Simulation summary

Compound, Space group, Method, Result
CdO, "P42/mnm, tetragonal", HSE06, cell volume V (8 atoms) 136.6 Å³
Zn4GeSe5, I4, HSE06, cell volume V (Z = 2) 416.7 Å³; volume per atom 20.83 Å³